Computed values

compound & space group & functional & remark & result \\
\hline
CdMnTe2 & Cm & PBE+U & - & net magnetic moment 0.00 μB/formula unit \\
Sc$_{4}$FeAl$_{3}$ & P4/mmm, tetragonal & r²SCAN & the magnetic order is undecided & total spin moment per formula unit 0.00 μB \\
CsRbSn2I6 & P21/m & r2SCAN+rVV10 & - & magnetic moment per formula unit 0.00 μB \\
ScTiW2C4 & P-3m1 & r²SCAN & - & magnetic moment 0.00 μB per formula unit \\
HfAl$_{4}$C$_{4}$ & P-3m1, trigonal & r²SCAN & - & net magnetic moment 0.00 μB/formula unit \\
ScTi$_{3}$S$_{6}$ & Cmc2$_{1}$, orthorhombic & r²SCAN & the magnetic order is undecided & magnetic moment 0.00 μB per formula unit \\
TiFeCoGe & P4/nmm, tetragonal & r²SCAN & - & net magnetisation per formula unit 0.0 Bohr magnetons \\
CaCo$_{4}$O$_{8}$ & R-3m, rhombohedral & revPBE & another spin order may be lower & magnetic moment per formula unit 1.94 μB \\
K$_{4}$CdZnPb$_{2}$ & C2/m, monoclinic & r2SCAN+rVV10 & - & total spin moment per formula unit 0.00 μB \\
K$_{3}$NiO$_{2}$ & P4$_{2}$/mnm, tetragonal & N12-SX & - & magnetic moment per formula unit 1.00 μB \\
LiCa2AuO4 & P4/mmm & r²SCAN & - & total spin moment 0.00 μB per formula unit \\
double perovskite Nd$_{2}$MgTiO$_{6}$ & - & r²SCAN & 4f moments left out & net magnetic moment 0.00 μB/formula unit \\
Hf$_{3}$AlN & Cmcm, orthorhombic & r2SCAN+rVV10 & - & net magnetic moment 0.00 μB per formula unit \\
BaSbSe$_{2}$I & Cmcm, orthorhombic & PBE & - & net moment 0.00 μB/formula unit \\
Y$_{5}$Pd$_{2}$Al$_{3}$ & Cmcm, orthorhombic & r²SCAN & - & magnetic moment per formula unit 0.00 μB \\
Cu2AuSe2 & P21/c & r2SCAN+rVV10 & - & magnetic moment 0.00 μB per formula unit \\